r2SCAN run on ThGe3 (Pm-3m) finished: net magnetic moment μ = 0.0 μB/atom